Calculated properties

We ran PBE on rock-salt SrTe (at p = 0.5 GPa) and found that its electron effective mass is 0.36 m0.
We ran r2SCAN on L10 PtZn (space group P4/mmm, tetragonal) and found that its calculated density is 15.29 g/cc, its cohesive energy per atom is 4.21 eV per atom and its DOS(EF) is 0.21 per eV per atom.
When orthorhombic K2 P2 Pt1 (space group Cmcm, orthorhombic) is calculated with r2SCAN, the ΔEf is -0.43 eV per atom.
When rhombohedral C1 N1 Na1 O1 (space group R3m, rhombohedral) (+2% (0001) biaxial strain) is calculated with GLLB-SC, the electron effective mass is 0.68 m0.
When triclinic F5 Mg1 Mn1 (space group P-1, triclinic) is calculated with r²SCAN+U, the ΔEf is -3.20 eV per atom.
When monoclinic As1 H2 Rb1 (space group Pc, monoclinic) is calculated with r2SCAN, the ΔEf is -0.30 eV per atom.
We ran r²SCAN, of the electrons alone on ZrIrBi (space group F-43m) and found that its refr. index is 4.281 and its optical anisotropy Δn is 0.000.
When hexagonal C1 P1 Ta1 V1 (space group P-6m2, hexagonal) is calculated with RPBE, the density of states N(E) averaged over approximately EF ± 0.2 eV is 0.624 states/eV per atom and the average Fermi velocity is 3.592 10⁵ m/s.